CoAsO4 in C2/m | LDA+U | electron effective mass: 1.04 m_e
RuHCl6 in C2/m | r²SCAN+rVV10 | electron effective mass: 6.40 m_e